Simulation summary

Q: What does DFT (PBEsol) give for Pt3Al (Pm-3m) (-2.25% uniaxial strain along [111], other dimensions held)?
A: The D(E) averaged from about 0.2 eV below to about 0.2 eV above EF is 0.628 states/eV per atom, the mean Fermi velocity ⟨vF⟩ is 3.942 10⁵ m/s, the strain energy is 10.45 meV/atom and the tension-positive uniaxial stress is -10.64 GPa.

Q: What does r2SCAN meta-GGA give for Ra2AgIO6 (Fm-3m)?
A: The energy spacing of the two uppermost valence bands is 0.00 eV.

Q: What does r2SCAN+rVV10 give for C24H26N4S2 (P-1)?
A: The energy above the convex hull is 170 meV/atom, the cohesive energy per atom is 4.88 eV atom⁻¹ and the calculated density is 1.42 g/cm3.

Q: What does r2SCAN meta-GGA give for Sr2NiN2 (I4/mmm, tetragonal) (temperature: 300 K)?
A: The a-axis phonon thermal conductivity κph is 9.0 W m-1 K-1, the b-axis lattice thermal conductivity is 9.0 W m-1 K-1 and the c-axis phonon thermal conductivity kph is 9.8 W m-1 K-1.

Q: What does r2SCAN meta-GGA give for Li2Pt2Ga3Si (P-4m2, tetragonal)?
A: The net magnetization is 0.00 μ_B/atom.

Task: estimate the r2SCAN meta-GGA result for Ca2La2Zn3 (R-3m, rhombohedral).
Answer: net magnetization 0.00 μ_B/atom

Task: estimate the r2SCAN + spin-orbit coupling result for VP2 (C2/m, monoclinic) (remark: The undoped crystal's own electrons and holes change the coefficient by 10 μV/K or more up to 10²¹ per cm³ at 300 K, up to 10²¹ at 600 K and up to 10²¹ at 900 K, and the second set's often at heavier doping and lower temperature too. Those values, of which some even have their sign reversed, hang on the overlap, and on giving electrons and holes the same relaxation time. r2SCAN can close a real gap. HSE06 gives these bands no gap).
Answer: intrinsic thermopower at 300 K 0 uV/K, intrinsic thermopower at 600 K -10 uV/K and intrinsic thermopower at 900 K -7 uV/K

Q: What does r2SCAN+rVV10 give for WMoSe4 (Cmm2)?
A: The electron effective mass parallel to the layers is 0.82 m₀, the electron effective mass mn* (density of states) is 1.3 m₀, the effective density of states at the conduction band edge at 300 K is 3.6e+19 per cm³, the energy separation to the next conduction band is 0.03 eV, the hole effective mass is 0.97 m₀ and the mh* (∥ layers) is 0.96 m₀.

Q: What does r2SCAN with HSE06 band edges give for the Co_i defect in t-ZrO2 (defect formation energy minimized over growth conditions) (remark: further charges may be stable)?
A: The formation energy (charge +4, Fermi level at VBM) is -7.42 eV, the formation energy (charge +3, Fermi level at VBM) is -6.15 eV, the formation energy (charge +2, Fermi level at VBM) is -3.56 eV, the formation energy (charge +1, Fermi level at VBM) is -0.48 eV, the formation energy (charge 0, Fermi level at VBM) is 4.43 eV and the formation energy (charge -1, Fermi level at VBM) is 9.60 eV.

Task: estimate the HSE06 + spin-orbit coupling result for Nb2O3 (C2/c, monoclinic).
Answer: undoped conductivity σ divided by scattering time τ at 300 K 74 ×10¹⁸ per Ω m s, undoped conductivity σ divided by scattering time τ at 600 K 74 ×10¹⁸ per Ω m s and undoped conductivity σ divided by scattering time τ at 900 K 76 ×10¹⁸ per Ω m s

Task: estimate the r2SCAN meta-GGA result for Ti6ZnIn5 (Cmmm, orthorhombic).
Answer: unscreened plasma frequency 2.96 eV, root mean square (RMS) electron velocity on the Fermi surface 4.39 ×10⁵ m/s, ρ0λ product 26.7 ×10⁻¹⁶ Ω m², minimum unscreened plasma frequency 1.90 eV, highest plasma frequency ωp in any direction 3.55 eV and product of bulk resistivity and mean free path (ρ0λ) along the optimal axis 18.7 ×10⁻¹⁶ Ω m²

Task: estimate the r2SCAN meta-GGA result for Ag4AuZn2 (Pbam).
Answer: reflectance at 450 nm 71 %, reflectance at 550 nm 78 %, reflectance at 633 nm 82 % and reflectance at 650 nm 82 %

Task: estimate the HSE06 hybrid DFT result for Zr6MnSn2 (P-62m, hexagonal) (at p = 6 GPa).
Answer: D(E) averaged from about 0.2 eV below to about 0.2 eV above EF 0.826 states/eV per atom

Q: What does rev-vdW-DF2 give for Pt2Re2Se5Te3 (P3m1, trigonal)?
A: The V/N is 22.6 Å³/atom.

Task: estimate the r2SCAN meta-GGA result for ThH2S (Pmmn, orthorhombic).
Answer: energy above the convex hull 0.0 meV/atom, cohesive energy per atom 4.67 eV atom⁻¹, calculated density 7.71 g/cm3 and formation energy per atom including spin-orbit coupling -1.276 eV atom⁻¹

Task: estimate the r2SCAN meta-GGA result for YbGa2 (P6/mmm, hexagonal).
Answer: position of the reflectivity dip 710 nm and reflectivity at the dip 45 %

Q: What does r2SCAN meta-GGA give for the (100) surface of Ti5NbBi2 (P-4m2) (ending in Ti2Bi over Ti)?
A: The vacuum work function is 3.71 eV.

Task: estimate the r2SCAN meta-GGA result for SrHfTiIr2 (I-4m2, tetragonal).
Answer: EFG tensor eigenvalue Vzz for Sr 3.41 ×10²¹ V/m², electric field gradient asymmetry η at the strontium nucleus 0.00, Sr quadrupolar coupling magnitude 25.2 MHz, Sr NQR frequency ν_NQR (highest line) 4.19 MHz and electric field gradient asymmetry η at the hafnium nucleus 0.00

Q: What does r2SCAN meta-GGA give for the (310) surface of LaAl2As3 (Cmc21) (remark: perhaps lowered by a distortion)?
A: The surface energy σ is 0.57 J/m².

Task: estimate the r2SCAN meta-GGA result for BaMg3Ir (Pm-3m).
Answer: V/N 27.0 Å³/atom

Task: estimate the HSE06 hybrid DFT result for Rb2FeIF6 (I4/mmm, tetragonal).
Answer: theoretical direct gap Eg^dir 3.27 eV and theoretical SOC-corrected band gap 3.14 eV

Task: estimate the r2SCAN meta-GGA result for La2RhGa7 (P-4m2, tetragonal).
Answer: unscreened plasma frequency 3.25 eV, root mean square (RMS) electron velocity on the Fermi surface 4.67 ×10⁵ m/s, ρ0λ product 23.4 ×10⁻¹⁶ Ω m², minimum unscreened plasma frequency 2.41 eV, highest plasma frequency ωp in any direction 3.60 eV and product of bulk resistivity and mean free path (ρ0λ) along the optimal axis 19.4 ×10⁻¹⁶ Ω m²

Task: estimate the r2SCAN-L result for Y2S3 (Fddd, orthorhombic) (under biaxial strain of -1% in the (001) plane).
Answer: theoretical direct band gap 2.034 eV
Experimentally, unstrained Y2S3 (monoclinic, P21/m) has a band gap of 2.58 eV.

Task: estimate the r2SCAN meta-GGA result for the (10-1) surface of CsRbSn2P2 (P2_1/m, monoclinic).
Answer: surface ionization potential (IP) 2.66 eV